First-principles data

PBE predicts that Os4ZrLa (P-3m1) has a total spin moment of 0.00 μB per formula unit.
r2SCAN predicts that Cu2La3BaN4 (Amm2) has a total magnetic moment of 0.00 μB per formula unit.